First-principles data

Al2CaC2 (#164) was studied in fully quasi-harmonic phonons in HSE06 (with r²SCAN's k-mesh correction), where its mean linear thermal expansion at 300 K in the full quasi-harmonic approximation by HSE06 equals 7.7 10⁻⁶/K.